Computed values

MgZr3 intermetallic in Pmmn by r²SCAN → EFG Vzz (Mg) -0.47 ×10²¹ V/m², EFG asymmetry parameter η at the Mg site 0.11, Mg quadrupolar coupling magnitude 2.25 MHz, max. NQR freq. (Mg) 0.674 MHz
ScMgAg3 intermetallic in Cmcm by r²SCAN → N_3d(EF) of Sc in states/(eV·Sc atom) 1.28, N_4d(EF) of Ag in states/(eV·Ag atom) 0.038